DFT results

Calculations on C₄Cl₃CoO₄Ge (space group #146) with HSE06+D3(BJ) yield an elastic stiffness c33 of 19.92 GPa, an elastic stiffness c44 of 4.17 GPa and a Poisson's ratio (Hill) of 0.310.
Calculations on BiZn₂Rh₅La₂ (space group #127) with r2SCAN meta-GGA yield an intraband plasma frequency of 3.42 eV, an rms Fermi velocity ⟨v_F²⟩^(1/2) of 4.76 ×10⁵ m/s, a resistivity–mean free path product (ρλ) of 21.1 ×10⁻¹⁶ Ω m², a lowest plasma frequency ωp of 2.75 eV, a maximum Drude plasma frequency of 4.46 eV and a figure of merit ρλ along the optimal transport axis of 13.2 ×10⁻¹⁶ Ω m².